{"compound": "monoclinic Ag2 S1 Se3 Y2", "space_group": "Cm", "method": "HSE06", "computed smallest direct gap [eV]": 2.726}
{"compound": "monoclinic Pu1 S6 Sc3", "space_group": "P21/m", "method": "r2SCAN", "volume [Å³ per atom]": 20.6}
{"compound": "tetragonal Au1 Hf2 Nb1", "space_group": "P4/mmm", "method": "TM", "formation energy [eV per atom]": -0.26}
{"compound": "Y3InAs4", "space_group": "Pm-3m", "method": "r2SCAN", "shear modulus [GPa]": 45, "Young's modulus [GPa]": 113}
{"compound": "BaSr2Lu4O9", "space_group": "R3", "method": "PBEsol", "elastic constant C33 [GPa]": 240.7, "elastic constant C44 [GPa]": 43.77, "highest zone-centre vibration of the computed cell [cm⁻¹]": 682.0, "energy of mixing from Ba3Lu4O9 and Sr3Lu4O9 in the R3 structure [meV/atom]": -10.21, "Poisson's ratio (Hill average)": 0.301, "longitudinal speed of sound in a polycrystal [km/s]": 5.063}
{"compound": "monoclinic Cu2 Ga1 Ni2", "space_group": "C2/m", "method": "r2SCAN", "resistivity times mean free path along worst axis [×10⁻¹⁶ Ω m²]": 7.59}
{"compound": "cubic Co1 Fe1 Mn1 Sb1", "space_group": "F-43m", "method": "r2SCAN", "elastic constant (C11) [GPa]": 272, "elastic constant (C12) [GPa]": 141, "elastic constant (C44) [GPa]": 125}
{"compound": "Si3C2Sn", "space_group": "P3m1", "system": "at 8 GPa", "method": "CHGNet 0.3.0 (machine-learned potential)", "volume [Å³ per atom]": 14.3}